Calculated properties

formula; theory; result
Co-containing Σ = 5 (310) CSL boundary in Al; VASP (PBEsol); "boundary energy 0.046 J/m²; work of separation 2.18 J/m²; segregation energy of the least bound solute -0.827 eV; boundary expansion 0.481 Å"
B-segregated Σ3(112) GB in Nb; DFT-PBE; "boundary energy -0.096 J/m²; segregation energy -0.496 eV per solute; segregation energy of the least bound solute -0.496 eV; boundary expansion 0.367 Å"